Computed values

## monoclinic BiBrCl₂ (P2₁/c)
r2SCAN+D4 results
unit cell volume: 449.8 Å³
number of atoms in the cell: 16

## monoclinic Pt₃RhTi₄ (Pm)
r²SCAN results
unit cell volume: 126.8 Å³
number of formula units Z: 1

## tetragonal Au₂Er₂In (P4/mbm)
r²SCAN results
unit cell volume: 226.1 Å³
number of atoms in the cell: 10

## monoclinic O₅Ti₂Tl₂ (C2/m)
r2SCAN+U+rVV10 results
unit cell volume (Z = 2): 287.5 Å³
volume per atom: 15.97 Å³

## orthorhombic In₂STe (Fmmm)
PET-OMat-S (machine-learned potential) results
unit cell volume: 981.5 Å³
number of atoms in the cell: 32

## B20 PtAl (P213)
DFT-LDA results
unit cell volume (Z = 4): 113.0 Å³

## rhombohedral Ga₂Ni₃ (R-3m)
r²SCAN results
unit cell volume (hexagonal axes, 15 atoms): 175.1 Å³
volume per atom: 11.67 Å³

## CdBr2 (R-3m)
DFT-LDA results
unit cell volume (hexagonal axes): 465.0 Å³
number of atoms in the cell: 18

## tetragonal AgMgZr₄ (P4/mmm)
r²SCAN results
unit cell volume: 134.0 Å³
number of formula units Z: 1

## hexagonal CuGa₃La₂ (P-6m2)
r²SCAN results
unit cell volume (6 atoms): 139.6 Å³

## cubic AlCe₃N (Pm-3m)
GGA-PBEsol results
unit cell volume: 109.8 Å³
number of formula units Z: 1

## Ga5P2As2Sb (I-4m2)
GGA-PBEsol results
unit cell volume (20 atoms): 453.5 Å³

## orthorhombic CdMgS₂ (Amm2)
HSE results
unit cell volume: 412.2 Å³
number of formula units Z: 4

## trigonal Lu₂Mg₃Sc (P-3m1)
DFT-LDA results
unit cell volume (Z = 1): 137.9 Å³

## cubic C₂₆Sc₆Ti₂₁ (Fm-3m)
GGA-PBEsol results
unit cell volume: 2232 Å³
number of atoms in the cell: 212
volume per atom: 10.53 Å³

## tetragonal CuKN₂Pb (P-4m2)
GGA-PBE results
unit cell volume: 100.8 Å³
number of atoms in the cell: 5